Simulation summary

Hf$_{3}$CuO (Cmcm) / r2SCAN / unscreened Drude ħω_p 3.53 eV / smallest principal value of unscreened ħω_p 2.51 eV / lowest-energy plasmon 15.14 eV / total solar absorptance of an opaque surface 47 % / T$_{lum}$ (film thickness 10 nm) 26 % / energy width ΔE of the hyperbolic window 0.00 eV
Sr2CaPt4Ge3 (P-4m2) / r2SCAN / unscreened Drude ħω_p 3.74 eV / smallest principal value of unscreened ħω_p 3.22 eV / lowest-energy plasmon 13.34 eV / Q$_{LSP}$ (−ε′/ε″) at 633 nm 0.56 / total solar absorptance of an opaque surface 45 %
BaPd$_{2}$Cu$_{3}$ (P6/mmm) / r2SCAN / unscreened Drude ħω_p 4.79 eV / Q$_{LSP}$ (−ε′/ε″) at 633 nm 0.22 / total solar absorptance of an opaque surface 44 % / T$_{lum}$ (film thickness 10 nm) 33 % / energy width ΔE of the hyperbolic window 0.00 eV / average interband ε₂ between 800 and 2500 nm 19
La$_{2}$CoIrN (P4/mmm) / r2SCAN / unscreened Drude ħω_p 3.02 eV / smallest principal value of unscreened ħω_p 2.04 eV / lowest-energy plasmon 11.09 eV / total solar absorptance of an opaque surface 45 % / T$_{lum}$ (film thickness 10 nm) 22 % / energy width ΔE of the hyperbolic window 0.00 eV
Sc$_{2}$Pt$_{3}$Cu$_{4}$ (C2/m) / r2SCAN / unscreened Drude ħω_p 4.01 eV / smallest principal value of unscreened ħω_p 3.37 eV / lowest-energy plasmon 11.53 eV / total solar absorptance of an opaque surface 44 % / T$_{lum}$ (film thickness 10 nm) 25 % / energy width ΔE of the hyperbolic window 0.00 eV
Ba$_{4}$Bi$_{3}$ScO$_{12}$ (Im$\bar{3}$m) / r2SCAN / unscreened Drude ħω_p 1.80 eV / lowest-energy plasmon 0.95 eV / transparency bandwidth above the plasmon resonance 0.69 eV / total solar absorptance of an opaque surface 80 % / T$_{lum}$ (film thickness 10 nm) 72 % / average interband ε₂ between 800 and 2500 nm 0.88
Ba3CaPd (Pm-3m) / r2SCAN / unscreened Drude ħω_p 2.54 eV / lowest-energy plasmon 6.98 eV / Q$_{LSP}$ (−ε′/ε″) at 633 nm 0.97 / total solar absorptance of an opaque surface 44 % / T$_{lum}$ (film thickness 10 nm) 60 % / average interband ε₂ between 800 and 2500 nm 26
CuZn$_{2}$GaSe$_{4}$ (R3m) / r2SCAN / unscreened Drude ħω_p 1.58 eV / smallest principal value of unscreened ħω_p 0.87 eV / lowest-energy plasmon 17.10 eV / total solar absorptance of an opaque surface 75 % / T$_{lum}$ (film thickness 10 nm) 73 % / energy width ΔE of the hyperbolic window 0.15 eV
La$_{2}$YPd$_{2}$AgIn$_{3}$ (Amm2) / r2SCAN / unscreened Drude ħω_p 3.25 eV / smallest principal value of unscreened ħω_p 2.24 eV / lowest-energy plasmon 11.70 eV / Q$_{LSP}$ (−ε′/ε″) at 633 nm 0.02 / total solar absorptance of an opaque surface 43 % / T$_{lum}$ (film thickness 10 nm) 24 %
ScMgPd$_{4}$Sn$_{2}$ (R$\bar{3}$m) / r2SCAN / unscreened Drude ħω_p 5.46 eV / smallest principal value of unscreened ħω_p 5.30 eV / lowest-energy plasmon 13.16 eV / total solar absorptance of an opaque surface 43 % / T$_{lum}$ (film thickness 10 nm) 34 % / energy width ΔE of the hyperbolic window 0.00 eV
Ca$_{2}$AgAu$_{4}$Ge$_{3}$ (P$\bar{4}$m2) / r2SCAN / unscreened Drude ħω_p 4.89 eV / smallest principal value of unscreened ħω_p 4.31 eV / lowest-energy plasmon 12.29 eV / Q$_{LSP}$ (−ε′/ε″) at 633 nm 0.22 / total solar absorptance of an opaque surface 39 % / T$_{lum}$ (film thickness 10 nm) 34 %
Ta$_{3}$V$_{8}$Mo (P3m1) / r2SCAN / unscreened Drude ħω_p 2.91 eV / smallest principal value of unscreened ħω_p 2.01 eV / lowest-energy plasmon 10.05 eV / total solar absorptance of an opaque surface 38 % / T$_{lum}$ (film thickness 10 nm) 11 % / energy width ΔE of the hyperbolic window 0.00 eV